Computed values

HSE06 gives K<sub>4</sub>PtS<sub>2</sub> in No. 166 a theoretical direct band gap of 2.33 eV, a theoretical density of 3.21 g/cc and a ΔE vs. competing phases of 4 meV/atom.
HSE06 predicts that K2RuF6 in C2/m has a theoretical direct band gap of 2.54 eV.